BaBiSbO6 in P-31c, K_{Ba} | HSE06 | (+/−) defect level above the top of the valence band: 0.84 eV | (+/−) defect level below the bottom of the conduction band: 2.52 eV
GaSnZnAlOx glass (Ga:Sn:Zn:Al = 43:42:9:6) | r2SCAN+rVV10 (remark: a learned potential made the glass; this method failed its lab check; its conductivities tend to be low) | k_AF (T = 300 K): 0.819 W m-1 K-1 | thermal diffusivity κ/(ρc) at 300 K: 0.327 mm²/s
ZnInVF6 in C2 | r2SCAN+U | ΔH_f: -2.7 eV/atom
NdPd2O4 in I41/a | r2SCAN | density of electronic states at ε_F: 0.60 per eV per atom
In4AlBi5 in I-4 | r2SCAN+D3(BJ)-ATM | N(E) within ~0.4 eV of E_F: 0.071 states/eV per atom
Sc4InGaC2 in P-6m2 | HSE12s | calculated band-gap energy: 0.0 eV
DyAlO3 in Pnma | HSE06 (remark: 4f levels left out) | calculated minimum direct band gap: 7.45 eV | calculated band-gap energy (incl. SOC): 7.39 eV
O-terminated diamond(001) with a Rh overlayer | r2SCAN | specific interface energy γ_i: 0.99 J m-2
ThTc4Ge2 in Cmmm | r2SCAN | plasma energy: 3.08 eV | rms electron group velocity at E_F: 3.52 ×10⁵ m/s | resistivity–mean free path product (ρλ): 19.4 ×10⁻¹⁶ Ω m² | lowest Drude plasma frequency: 1.92 eV | plasma frequency along the direction where it is highest: 3.56 eV | ρ × λ (best axis): 15.1 ×10⁻¹⁶ Ω m²
Na2S2O7 in P-1, electron carriers | HSE06 + spin-orbit coupling | maximum S²σ/τ at 300 K: 3.1 ×10¹⁰ W/(m K² s) | maximum S²σ/τ at 600 K: 8.6 ×10¹⁰ W/(m K² s) | maximum S²σ/τ at 900 K: 16 ×10¹⁰ W/(m K² s)
rutile TiO2 in P42/mnm, Cu_{Ti}, in the growth that favours it most | r2SCAN with HSE06 band edges (remark: further charges may be stable) | energy of defect formation with the Fermi level at the gap centre: 1.07 eV
LaFe2Al10 in Cmcm | r2SCAN | average QTAIM atomic volume of La: 21.0 Å3 | average QTAIM atomic volume of Fe: 23.7 Å3 | average QTAIM atomic volume of Al: 13.9 Å3
MgZr2Co2 in P4/mbm | r2SCAN | mean spin splitting ⟨ΔE_s⟩ of the filled bands (topmost 1 eV): 0.054 eV | mean spin-splitting energy over the first 1 eV of the unoccupied bands: 0.054 eV | max. current spin polarization P_max: 17 % | relative energy of the lowest-lying non-altermagnetic spin structure (lowest altermagnet taken as zero): 18 meV per magnetic atom
(1 1 0)-oriented IrCoGa2 surface in P4/mmm, 6.3 Å film | HSE06 | calculated band-gap energy: 0.0 eV
V5Mo2Ir in I4/mmm | r2SCAN (remark: metallic, and in good metals electrons carry most of the heat) | bulk modulus divided by modulus of rigidity: 2.33 | longitudinal sound velocity: 6.36 km s⁻¹ | shear sound velocity: 3.32 km s⁻¹ | Debye velocity: 3.72 km s⁻¹ | characteristic Debye temperature Θ: 462 K | lower limit of lattice thermal conductivity: 1.3 W m-1 K-1
Bi6ZnO7(PO4)2 in C2, Cl_{O}, site 4c at 0.07 0.91 0.71, in the growth that favours it most | r2SCAN with HSE06 band edges (remark: further charges may be stable) | E_form at the VBM (q = +1): -1.14 eV | E_form at the VBM (q = 0): 1.99 eV | E_form at the VBM (q = -1): 6.25 eV